DFT results

Task: estimate the DFT-r2SCAN result for NiPd$_6$Pt$_2$ [#12].
Answer: magnetisation 0.32 T and spin polarisation at Fermi level -26 %

Q: What does r2SCAN+rVV10 give for LaBi(100) with a Bi(01$\bar{1}$2) overlayer?
A: The work of separation is 0.81 J/m², the shortest distance across is 3.61 Å and the contact potential is 0.33 eV.

Task: estimate the DFT-r2SCAN result for N-phase sodium niobium oxide.
Answer: bulk modulus 119 GPa
Experimentally, NaNbO3 (Pbcm) has a bulk modulus of 157.5 GPa (298 K).

Task: estimate the PBEsol+DMFT result for Ni$_2$SbSn [#187].
Answer: largest lasting moment of a d shell in the paramagnet 0.061 μB, largest instantaneous moment of a d shell 0.964 μB and mass enhancement of the quasiparticles 1.232

Q: What does DFT-r2SCAN give for GaS$_3$Se$_4$Y$_8$ [#166]?
A: The mean Bader charge (Y) is 1.71 e, the mean Bader charge (Ga) is -2.25 e, the mean Bader charge (Se) is -1.55 e and the mean Bader charge (S) is -1.74 e.

Task: estimate the DFT-r2SCAN result for Hf$_2$InNi$_2$Sb [#6].
Answer: nearest neighbours (Ni–Sb) 2.55 Å, nearest neighbours (Hf–Ni) 2.56 Å and nearest neighbours (Ni–In) 2.64 Å

Task: estimate the DFT-r2SCAN result for Ni$_6$V$_7$ [#166].
Answer: field gradient Vzz (Ni) 0.81 ×10²¹ V/m², field gradient's asymmetry (Ni) 0.48, quadrupole coupling size (Ni) 3.17 MHz and highest NQR line (Ni) 1.64 MHz

Q: What does DFT-HSE06 give for H at an interstitial site neighboring Li incorporated on the Zn sublattice in wurtzite zinc(II) oxide [#186]?
A: The net spin moment (charge 0) is 0 μB.

Q: What does DFT-HSE06 give for NaYAt4 [P2/m]?
A: The theoretical least direct gap is 2.76 eV, the theoretical band gap with spin-orbit coupling is 1.80 eV and the theoretical least direct gap with spin-orbit coupling is 1.80 eV.

Q: What does HSE06 + spin-orbit coupling give for free holes in AgCdCuGeSe$_4$ [#82]?
A: The Seebeck coefficient at 900 K (doping 1e+18 per cm³) is 442 μV/K, the Seebeck coefficient at 900 K (doping 1e+19 per cm³) is 490 μV/K, the Seebeck coefficient at 900 K (doping 1e+20 per cm³) is 302 μV/K and the Seebeck coefficient at 900 K (doping 1e+21 per cm³) is 145 μV/K.

Task: estimate the r2SCAN+rVV10 with HSE06 band edges result for Er on Tb's site in CsTbZnSe3 [Cmcm] (in the growth that favours it most).
Answer: formation energy with Fermi level at valence band top (charge +2) 0.78 eV and formation energy with Fermi level at valence band top (charge 0) 0.02 eV

Q: What does AM05 give for bismuth-I (under +0.75% shear between [1$\bar{1}$00] and [11$\bar{2}$0]) (remark: doubtful: the k-mesh, or the interpolation on it, may be too coarse)?
A: The density of states within about 0.2 eV of the Fermi level is 0.117 states/eV per atom.

Q: What does TM give for C$_8$CrSi$_4$Zr$_3$ [#1] (remark: doubtful: it includes the strain energy of another functional's geometry)?
A: The formation energy is 0.00 eV/atom.

Task: estimate the DFT-HSE06 result for Ga on As's site next to Mg on Ga's site in zinc-blende GaAs [F-43m] (remark: shallow levels aren't counted).
Answer: highest stable charge 3 e and lowest stable charge -2 e

Task: estimate the DFT-HSE06 result for vanadium incorporated on the Al sublattice in Al$_7$BN$_8$ [#8] (Wyck. 4b, frac. coords. 0.34 0.24 0.17).
Answer: transition level above valence band (+2/+1) 1.82 eV, transition level below conduction band (+2/+1) 3.24 eV, transition level above valence band (+1/0) 2.21 eV, transition level below conduction band (+1/0) 2.85 eV, transition level above valence band (0/-1) 4.12 eV and transition level below conduction band (0/-1) 0.94 eV

Q: What does DFT-r2SCAN give for Au$_2$CuSr$_2$ [#12]?
A: The width of hyperbolic range is 0.00 eV and the mean interband ε2 from 800 to 2500 nm is 29.